Computed values

compound & symmetry & theory & remark & total magnetic moment per formula unit [μB] \\
\hline
rhombohedral Cr$_2$S$_3$ & - & DFT (r2SCAN) & the magnetic order is undecided & 0.00 \\
BaVI4 & P2/m & vdW-DF-cx & another spin order may be lower & 3.0 \\
Co$_7$Rh & Fm$\bar{3}$m & DFT (PBEsol) & - & 12.23 \\
Mg$_3$N$_2$ & P4$_2$/nmc & hybrid DFT (HSE06) & - & 0.00 \\
C8H24MnN2Se10Sn4 & I-4 & r2SCAN+rVV10 & - & 0.00 \\
beta-ZnPrPO & - & hybrid DFT (HSE06) & 4f moments left out & 0.00 \\
Co3NiAu2Cu2N2 & Fmmm & TASK & another spin order may be lower & 5.19 \\
Ir$_3$NiBa$_2$O$_{12}$ & C2/m & r2SCAN+U & - & 0.61 \\
K$_2$TeSe$_2$ & Immm & DFT (r2SCAN) & - & 0.00 \\
Cu3Mo2O9 & P-1 & hybrid DFT (HSE06) & - & 0.00 \\
RuLa$_4$N$_5$ & Immm & r2SCAN+rVV10 & - & 0.82 \\
β-TiAl$_2$O$_5$ & - & DFT (r2SCAN) & - & 0.00 \\
AgNi$_2$Co & R$\bar{3}$m & DFT-LDA & another spin order may be lower & 2.75 \\
Rh$_{48}$OsW$_{23}$ & Pm & DFT (r2SCAN) & - & 0.00 \\
NiCo$_2$ & Cm & DFT (PBEsol) & another spin order may be lower & 3.87 \\
ScAsTe & Pnma & DFT (r2SCAN) & - & 0.00 \\
GaNi$_8$Si$_{15}$ & F$\bar{4}$3m & DFT (r2SCAN) & - & 0.00 \\
ZnPd$_2$Co & P4mm & hybrid DFT (HSE06) & another spin order may be lower & 2.53 \\
Nb$_2$ScB$_6$ & P6/mmm & DFT (PBEsol) & - & 0.00 \\
CoCaBaN$_2$ & C2/m & DFT (PBEsol) & other calculations of this phase find no net moment & 1.00 \\
A-type Tb$_2$O$_3$ & - & TM & other calculations of this phase find no net moment & 12.0 \\
LaCoBi2 & P4/nmm & DFT (PBEsol) & another spin order may be lower & 0.97 \\
Ti$_2$Ga$_2$O$_7$ & P$\bar{1}$ & r2SCAN+U & - & 0.00 \\
ThH2Br2 & R-3m & optB86b-vdW & - & 0.00 \\
FeCs$_2$BrF$_6$ & I4/mmm & TASK & another spin order may be lower & 5.0 \\
SmCsGeS$_4$ & P2$_1$ & DFT (PBE) & 4f moments left out & 0.00 \\
V$_3$PbO$_8$ & Cmmm & PBE+U & another spin order may be lower & 2.92 \\
WHf$_2$Si$_2$ & P4/mbm & DFT (r2SCAN) & - & 0.00 \\
Ru$_2$Ge & P6$_3$/mmc & PBEsol+SOC & another spin order may be lower & 0.82 \\
ScFeSi & Pnma & DFT (r2SCAN) & - & 0.00 \\
Pd$_8$P & Cmmm & DFT (r2SCAN) & - & 0.00 \\
Zn$_3$SeS$_2$ & Fdd2 & r2SCAN+rVV10 & - & 0.00 \\